Simulation summary

With r²SCAN, we obtain for rhombohedral Y3Ni3Cd2N2 (R-3m) a formation energy of -0.42 eV/atom. With LDA, we obtain for rhombohedral ordered Na0.5Li0.5SnBr3 (R3) (remark: doubtful: it includes the strain energy of another functional's geometry) a formation energy of -1.32 eV/atom. With HSE06, we obtain for orthorhombic CrMo2Ru6Si3 (Immm) (remark: doubtful: the cell isn't fully relaxed) a formation energy of -0.39 eV/atom. Calculations on Tl2PbMnBr6 (R-3) with r2SCAN+U+rVV10 yield a formation energy of -1.04 eV/atom. With HSE06, we obtain for Ag6Cu2Zn (Fmmm) a formation energy of 0.02 eV/atom. With r²SCAN, we obtain for tetragonal Ca2Zn3Ga4Ge (P-4m2) a formation energy of -0.37 eV/atom. With r2SCAN+rVV10, we obtain for triclinic Rb2NbTe2S (P-1) a formation energy of -1.10 eV/atom. Calculations on monoclinic Mo3Rh6Pt (P2_1/m) with r²SCAN yield a formation energy of -0.23 eV/atom. With LDA, we obtain for tetragonal Ag2GaO4 (I4_1/a) (remark: doubtful: it includes the strain energy of another functional's geometry) a formation energy of -0.75 eV/atom. Calculations on Nb2Cr3C2 (C2/m) with OFR2 yield a formation energy of -0.24 eV/atom. Calculations on monoclinic RbMgZnCl5 (C2/c) with r2SCAN+rVV10 yield a formation energy of -1.96 eV/atom. With r2SCAN+rVV10, we obtain for rhombohedral KBiPo2 (R-3m) a formation energy of -0.56 eV/atom. With r2SCAN+SOC, we obtain for monoclinic ordered Mg0.25Cd0.5Zn0.25S0.25Se0.75 (Pm) a formation energy of -0.95 eV/atom. Calculations on orthorhombic Sc3InB4 (Pmmm) with r²SCAN yield a formation energy of -0.75 eV/atom. Calculations on Ti3NiIr2ZnAl2 (Amm2) with r²SCAN yield a formation energy of -0.77 eV/atom. With r2SCAN+rVV10, we obtain for rhombohedral ordered Cd0.5Zn0.5Se (R3m) a formation energy of -0.75 eV/atom. With r²SCAN, we obtain for orthorhombic CoNi14Zn (Amm2) a formation energy of 0.00 eV/atom. Calculations on tetragonal ordered PbS0.4Se0.6 (I4/mmm) with mBEEF yield a formation energy of -0.54 eV/atom. With r²SCAN, we obtain for cubic ZrRhSb (F-43m) a formation energy of -1.14 eV/atom. Calculations on Ba2Pd6PtSb (C2/m) with r²SCAN yield a formation energy of -0.57 eV/atom. With LDA, we obtain for Ba4CaTe5 (R-3m) (remark: doubtful: it includes the strain energy of another functional's geometry) a formation energy of -1.82 eV/atom. With r²SCAN, we obtain for orthorhombic Li3GaGeO5 (Pna2_1) a formation energy of -2.17 eV/atom. Calculations on tetragonal Rh2AgZn9 (P4/mmm) with r²SCAN yield a formation energy of -0.25 eV/atom. Calculations on monoclinic K3Ac2PuS6 (C2/m) with r2SCAN+rVV10 yield a formation energy of -2.11 eV/atom. Calculations on monoclinic ordered LaAl0.5In1.5Te3 (Cm) with LDA yield a formation energy of -0.72 eV/atom. Calculations on monoclinic Ag3ZrSe4 (Pc) with PET-OMat-S (machine-learned potential) yield a formation energy of -0.43 eV/atom. With r²SCAN, we obtain for hexagonal Ca6AlP5 (P6_3/mcm) a formation energy of -1.25 eV/atom. With r2SCAN+rVV10, we obtain for NaSrGeSe (P-42m) a formation energy of -1.18 eV/atom. With r2SCAN+rVV10, we obtain for orthorhombic TiAlAs2 (Cmc2_1) a formation energy of -0.64 eV/atom. Calculations on monoclinic Y4GeSe2S (P2/m) with r²SCAN yield a formation energy of -1.93 eV/atom. Calculations on MgIn2Se2S2 (R-3m) with r2SCAN+rVV10 yield a formation energy of -0.99 eV/atom. With r²SCAN, we obtain for monoclinic Y4Pb5Ge (C2/m) a formation energy of -0.56 eV/atom.